Computed values

crystal & space group & theory & result \\
\hline
PtGe & F-43m & PET-MAD-S 1.6 (machine-learned potential) & conventional cell volume (Z = 4) 172.5 Å³; volume per atom 21.56 Å³ \\
SnSb7 & R3m & PBE & volume of the conventional unit cell (hexagonal axes, Z = 3) 758.9 Å³ \\
Ir7Sn & Fm-3m & r2SCAN & cell volume V (Z = 4) 472.8 Å³; volume per atom 14.78 Å³ \\
SnI4 & P2/c & PBE+D3(BJ) & unit cell volume 394.3 Å³; number of formula units Z 2 \\
Sr$_2$Ru$_3$O$_9$(OH) & Cm & r2SCAN & conventional cell volume (32 atoms) 395.2 Å³ \\
Y$_4$PdNi & C2/c & PBEsol & unit cell volume (24 atoms) 587.6 Å³ \\
As2S3 & C2/m & MACE-MPA-0+D3(BJ) (machine-learned potential) & unit-cell volume 435.7 Å³; number of formula units Z 4 \\
NbMnFeSn & F-43m & LDA & cell volume V (16 atoms) 217.7 Å³; volume per atom 13.61 Å³ \\
Mg2SiGePAs3 & P1 & HSE06 & cell volume V 186.1 Å³; number of formula units Z 1 \\
Ra$_2$La$_4$CuPtO$_{10}$ & Cmmm & r2SCAN & cell volume V (Z = 2) 568.8 Å³ \\
ScAl & I-4 & r2SCAN & volume of the conventional unit cell 2004 Å³; number of atoms in the cell 104 \\
Zn$_2$ScAl$_3$O$_8$ & R-3m & PBEsol+U & volume of the unit cell (hexagonal axes) 410.0 Å³; number of formula units Z 3; volume per atom 9.763 Å³ \\